CoAl2O4 (space group Fd-3m)
functional: a learned potential, at 300 K with vibrations, on a structure that the potential relaxed and DFT didn't
vibrationally corrected equilibrium volume at 300 K (machine learning interatomic potential): 9.50 Å^3/atom